According to PET-OMat-S (machine-learned potential), NiSn3Pb (No. 20) has a frequency of the highest optical mode at Γ in the computed cell of 182.9 cm-1.

At the PET-OMat-S (machine-learned potential) level, Ti3Fe2Ni (P4/mmm) shows a frequency of the highest optical mode at Γ in the computed cell of 311.5 cm-1.

At the r2SCAN+D3(BJ) level, ordered BeBr1.5I0.25Cl0.25 (No. 1) shows a frequency of the highest optical mode at Γ in the computed cell of 616.5 cm-1 and an alloy formation enthalpy from the Cm parent compounds Be2Br3I and Be2Br3Cl of 2.759 meV per atom.

According to r2SCAN, Cs2FeGeTe4 (No. 121) (remark: doubtful) has a frequency of the highest optical mode at Γ in the computed cell of 232.5 cm-1.

According to r2SCAN, Ag2Al2Se2TeS (P1) has a frequency of the highest optical mode at Γ in the computed cell of 409.8 cm-1 and an alloy formation enthalpy from the Cc parent compounds AgAlSeTe and AgAlSeS of 9.524 meV per atom.

According to PBEsol, FrLiHgTe2 (I-4m2) (remark: doubtful: two programs disagree under PBEsol) has a frequency of the highest optical mode at Γ in the computed cell of 270.0 cm-1.

At the r2SCAN level, Mg3Zn3S2TeSe3 (No. 8) shows a frequency of the highest optical mode at Γ in the computed cell of 363.3 cm-1 and an alloy formation enthalpy from the Cm parent compounds Mg3Zn3S2Te4 and Mg3Zn3S2Se4 of 1.058 meV per atom.

At the SevenNet-0+D3(BJ) (machine-learned potential) level, BaSr2SiO5 (No. 69) shows a frequency of the highest optical mode at Γ in the computed cell of 904.1 cm-1.